Computed values

Q: What does r²SCAN + SOC give for p-type carriers in monoclinic Sr(BrO$_3$)$_2$·H$_2$O (C2/c) (remark: The holes are so heavy that they may hop rather than move in bands, which the calculation assumes)?
A: The Seebeck coefficient at 900 K and a carrier concentration of 1e+18 cm⁻³ is 849 uV/K, the Seebeck coefficient at 900 K and a carrier concentration of 1e+19 cm⁻³ is 650 uV/K, the Seebeck coefficient at 900 K and a carrier concentration of 1e+20 cm⁻³ is 452 uV/K and the Seebeck coefficient at 900 K and a carrier concentration of 1e+21 cm⁻³ is 253 uV/K.

Task: estimate the r²SCAN + SOC result for conduction electrons in tetragonal Cs$_3$SiF$_7$ (P4/mbm).
Answer: Seebeck coefficient at 900 K and a carrier concentration of 1e+18 cm⁻³ -534 uV/K, Seebeck coefficient at 900 K and a carrier concentration of 1e+19 cm⁻³ -337 uV/K and Seebeck coefficient at 900 K and a carrier concentration of 1e+20 cm⁻³ -155 uV/K

Task: estimate the r²SCAN + SOC result for p-type carriers in tetragonal NaBH$_4$ (sodium borohydride) (P4$_2$/nmc).
Answer: Seebeck coefficient at 900 K and a carrier concentration of 1e+18 cm⁻³ 842 uV/K, Seebeck coefficient at 900 K and a carrier concentration of 1e+19 cm⁻³ 644 uV/K, Seebeck coefficient at 900 K and a carrier concentration of 1e+20 cm⁻³ 446 uV/K and Seebeck coefficient at 900 K and a carrier concentration of 1e+21 cm⁻³ 254 uV/K

Q: What does HSE06 + SOC give for p-type carriers in triclinic Mg$_2$Ta$_2$O$_7$ (P$\bar{1}$)?
A: The Seebeck coefficient at 900 K and a carrier concentration of 1e+18 cm⁻³ is 842 uV/K, the Seebeck coefficient at 900 K and a carrier concentration of 1e+19 cm⁻³ is 644 uV/K, the Seebeck coefficient at 900 K and a carrier concentration of 1e+20 cm⁻³ is 446 uV/K and the Seebeck coefficient at 900 K and a carrier concentration of 1e+21 cm⁻³ is 252 uV/K.

Q: What does HSE06 + SOC give for conduction electrons in tetragonal MgCdTe$_2$ (P$\bar{4}$m2)?
A: The Seebeck coefficient at 900 K and a carrier concentration of 1e+18 cm⁻³ is -403 uV/K, the Seebeck coefficient at 900 K and a carrier concentration of 1e+19 cm⁻³ is -215 uV/K and the Seebeck coefficient at 900 K and a carrier concentration of 1e+20 cm⁻³ is -91 uV/K.

Q: What does HSE06 hybrid DFT give for conduction electrons in orthorhombic DyCl$_3$ (dysprosium chloride) (Cmcm)?
A: The Seebeck coefficient at 900 K and a carrier concentration of 1e+18 cm⁻³ is -651 uV/K, the Seebeck coefficient at 900 K and a carrier concentration of 1e+19 cm⁻³ is -453 uV/K, the Seebeck coefficient at 900 K and a carrier concentration of 1e+20 cm⁻³ is -260 uV/K and the Seebeck coefficient at 900 K and a carrier concentration of 1e+21 cm⁻³ is -102 uV/K.

Task: estimate the HSE06 + SOC result for conduction electrons in LT-magnesium nickel hydride.
Answer: Seebeck coefficient at 900 K and a carrier concentration of 1e+18 cm⁻³ -701 uV/K, Seebeck coefficient at 900 K and a carrier concentration of 1e+19 cm⁻³ -503 uV/K, Seebeck coefficient at 900 K and a carrier concentration of 1e+20 cm⁻³ -308 uV/K and Seebeck coefficient at 900 K and a carrier concentration of 1e+21 cm⁻³ -139 uV/K

Q: What does HSE06 + SOC give for electrons in Bi2CuScS5 (Cmc21)?
A: The Seebeck coefficient at 900 K and a carrier concentration of 1e+18 cm⁻³ is -649 uV/K, the Seebeck coefficient at 900 K and a carrier concentration of 1e+19 cm⁻³ is -454 uV/K, the Seebeck coefficient at 900 K and a carrier concentration of 1e+20 cm⁻³ is -265 uV/K and the Seebeck coefficient at 900 K and a carrier concentration of 1e+21 cm⁻³ is -96 uV/K.

Task: estimate the r²SCAN + SOC result for conduction electrons in orthorhombic Ga$_2$AlN$_3$ (Imm2).
Answer: Seebeck coefficient at 900 K and a carrier concentration of 1e+18 cm⁻³ -450 uV/K, Seebeck coefficient at 900 K and a carrier concentration of 1e+19 cm⁻³ -257 uV/K and Seebeck coefficient at 900 K and a carrier concentration of 1e+20 cm⁻³ -98 uV/K

Q: What does HSE06 + SOC give for electrons in Zr2TiPd4Sb4 (I-42m)?
A: The Seebeck coefficient at 900 K and a carrier concentration of 1e+18 cm⁻³ is -203 uV/K, the Seebeck coefficient at 900 K and a carrier concentration of 1e+19 cm⁻³ is -489 uV/K, the Seebeck coefficient at 900 K and a carrier concentration of 1e+20 cm⁻³ is -323 uV/K and the Seebeck coefficient at 900 K and a carrier concentration of 1e+21 cm⁻³ is -153 uV/K.

Task: estimate the HSE06 + SOC result for conduction electrons in hexagonal Sr$_3$Co(CN)$_3$ (P6$_3$/m).
Answer: Seebeck coefficient at 900 K and a carrier concentration of 1e+18 cm⁻³ -624 uV/K, Seebeck coefficient at 900 K and a carrier concentration of 1e+19 cm⁻³ -427 uV/K, Seebeck coefficient at 900 K and a carrier concentration of 1e+20 cm⁻³ -236 uV/K and Seebeck coefficient at 900 K and a carrier concentration of 1e+21 cm⁻³ -90 uV/K

Q: What does r²SCAN + SOC give for p-type transport in Cu2MgSiTe4 (I-42m, tetragonal) (remark: The undoped crystal's own electrons and holes change the coefficient by 10 μV/K or more up to 10¹⁸ per cm³ at 900 K, and the second set's often at heavier doping and lower temperature too. Those values hang on the gap, and on giving electrons and holes the same relaxation time. r2SCAN usually makes a gap too narrow. HSE06 gives these bands a gap of 1.37 eV)?
A: The Seebeck coefficient at 900 K and a carrier concentration of 1e+18 cm⁻³ is 485 uV/K, the Seebeck coefficient at 900 K and a carrier concentration of 1e+19 cm⁻³ is 433 uV/K, the Seebeck coefficient at 900 K and a carrier concentration of 1e+20 cm⁻³ is 248 uV/K and the Seebeck coefficient at 900 K and a carrier concentration of 1e+21 cm⁻³ is 113 uV/K.

Task: estimate the HSE06 + SOC result for conduction electrons in orthorhombic Ba$_3$Sr$_4$O$_7$ (Immm).
Answer: Seebeck coefficient at 900 K and a carrier concentration of 1e+18 cm⁻³ -649 uV/K, Seebeck coefficient at 900 K and a carrier concentration of 1e+19 cm⁻³ -451 uV/K, Seebeck coefficient at 900 K and a carrier concentration of 1e+20 cm⁻³ -257 uV/K and Seebeck coefficient at 900 K and a carrier concentration of 1e+21 cm⁻³ -96 uV/K

Task: estimate the r²SCAN + SOC result for conduction electrons in tetragonal AgIn$_2$AsS$_2$ (I$\bar{4}$m2) (remark: The undoped crystal's own electrons and holes change the coefficient by 10 μV/K or more up to 10¹⁸ per cm³ at 600 K and up to 10¹⁹ at 900 K, and the second set's often at heavier doping and lower temperature too. Those values hang on the gap, and on giving electrons and holes the same relaxation time. r2SCAN usually makes a gap too narrow. HSE06 gives these bands a gap of 0.77 eV).
Answer: Seebeck coefficient at 900 K and a carrier concentration of 1e+18 cm⁻³ -124 uV/K and Seebeck coefficient at 900 K and a carrier concentration of 1e+19 cm⁻³ -139 uV/K

Q: What does r²SCAN + SOC give for holes in Sc2(SeO3)3 (P63/m) (remark: The holes are so heavy that they may hop rather than move in bands, which the calculation assumes)?
A: The Seebeck coefficient at 900 K and a carrier concentration of 1e+18 cm⁻³ is 829 uV/K, the Seebeck coefficient at 900 K and a carrier concentration of 1e+19 cm⁻³ is 631 uV/K, the Seebeck coefficient at 900 K and a carrier concentration of 1e+20 cm⁻³ is 432 uV/K and the Seebeck coefficient at 900 K and a carrier concentration of 1e+21 cm⁻³ is 232 uV/K.

Task: estimate the HSE06 + SOC result for conduction electrons in rhombohedral AlN (aluminum nitride) (R3m).
Answer: Seebeck coefficient at 900 K and a carrier concentration of 1e+18 cm⁻³ -631 uV/K, Seebeck coefficient at 900 K and a carrier concentration of 1e+19 cm⁻³ -433 uV/K, Seebeck coefficient at 900 K and a carrier concentration of 1e+20 cm⁻³ -240 uV/K and Seebeck coefficient at 900 K and a carrier concentration of 1e+21 cm⁻³ -81 uV/K

Task: estimate the HSE06 + SOC result for electrons in KLuS2 (R-3m).
Answer: Seebeck coefficient at 900 K and a carrier concentration of 1e+18 cm⁻³ -675 uV/K, Seebeck coefficient at 900 K and a carrier concentration of 1e+19 cm⁻³ -477 uV/K, Seebeck coefficient at 900 K and a carrier concentration of 1e+20 cm⁻³ -283 uV/K and Seebeck coefficient at 900 K and a carrier concentration of 1e+21 cm⁻³ -115 uV/K

Q: What does HSE06 + SOC give for p-type carriers in monoclinic Ca$_2$HfZrN$_4$ (P2/m)?
A: The Seebeck coefficient at 900 K and a carrier concentration of 1e+18 cm⁻³ is 623 uV/K, the Seebeck coefficient at 900 K and a carrier concentration of 1e+19 cm⁻³ is 427 uV/K, the Seebeck coefficient at 900 K and a carrier concentration of 1e+20 cm⁻³ is 241 uV/K and the Seebeck coefficient at 900 K and a carrier concentration of 1e+21 cm⁻³ is 112 uV/K.

Q: What does r²SCAN + SOC give for conduction electrons in hexagonal SmMgGa (P$\bar{6}$2m) (remark: The undoped crystal's own electrons and holes change the coefficient by 10 μV/K or more up to 10²¹ per cm³ at 300 K, up to 10²¹ at 600 K and up to 10²¹ at 900 K, and the second set's often at heavier doping and lower temperature too. Those values hang on the overlap, and on giving electrons and holes the same relaxation time. r2SCAN can close a real gap. In the DFT code and without spin-orbit coupling, HSE06 gives these bands no gap)?
A: The Seebeck coefficient at 900 K and a carrier concentration of 1e+18 cm⁻³ is -35 uV/K, the Seebeck coefficient at 900 K and a carrier concentration of 1e+19 cm⁻³ is -36 uV/K, the Seebeck coefficient at 900 K and a carrier concentration of 1e+20 cm⁻³ is -43 uV/K and the Seebeck coefficient at 900 K and a carrier concentration of 1e+21 cm⁻³ is -71 uV/K.

Q: What does HSE06 + SOC give for conduction electrons in orthorhombic RbAuTe (Pmma)?
A: The Seebeck coefficient at 900 K and a carrier concentration of 1e+18 cm⁻³ is -538 uV/K, the Seebeck coefficient at 900 K and a carrier concentration of 1e+19 cm⁻³ is -341 uV/K and the Seebeck coefficient at 900 K and a carrier concentration of 1e+20 cm⁻³ is -157 uV/K.

Task: estimate the r²SCAN + SOC result for conduction electrons in monoclinic Ca(NH$_2$)$_2$ (calcium amide) (P2$_1$/c).
Answer: Seebeck coefficient at 900 K and a carrier concentration of 1e+18 cm⁻³ -541 uV/K, Seebeck coefficient at 900 K and a carrier concentration of 1e+19 cm⁻³ -345 uV/K and Seebeck coefficient at 900 K and a carrier concentration of 1e+20 cm⁻³ -162 uV/K

Task: estimate the HSE06 + SOC result for p-type carriers in monoclinic HfTi$_2$Pd$_4$As$_4$ (Pm).
Answer: Seebeck coefficient at 900 K and a carrier concentration of 1e+18 cm⁻³ 10 uV/K, Seebeck coefficient at 900 K and a carrier concentration of 1e+19 cm⁻³ 11 uV/K, Seebeck coefficient at 900 K and a carrier concentration of 1e+20 cm⁻³ 17 uV/K and Seebeck coefficient at 900 K and a carrier concentration of 1e+21 cm⁻³ 52 uV/K

Q: What does HSE06 + SOC give for conduction electrons in monoclinic NH$_4$La(SO$_4$)$_2$ (ammonium lanthanum sulfate) (P2$_1$/m)?
A: The Seebeck coefficient at 900 K and a carrier concentration of 1e+18 cm⁻³ is -808 uV/K, the Seebeck coefficient at 900 K and a carrier concentration of 1e+19 cm⁻³ is -609 uV/K and the Seebeck coefficient at 900 K and a carrier concentration of 1e+20 cm⁻³ is -411 uV/K.

Q: What does HSE06 + SOC give for electrons in AlNb3(PO4)6 (R3) (remark: The electrons are so heavy that they may hop rather than move in bands, which the calculation assumes)?
A: The Seebeck coefficient at 900 K and a carrier concentration of 1e+18 cm⁻³ is -801 uV/K, the Seebeck coefficient at 900 K and a carrier concentration of 1e+19 cm⁻³ is -603 uV/K, the Seebeck coefficient at 900 K and a carrier concentration of 1e+20 cm⁻³ is -404 uV/K and the Seebeck coefficient at 900 K and a carrier concentration of 1e+21 cm⁻³ is -206 uV/K.